Calculations on Tl$_{2}$ZrBr$_{6}$ in R$\bar{3}$, #148 with G₀W₀@r2SCAN yield a calculated G₀W₀ quasiparticle band gap of 4.51 eV.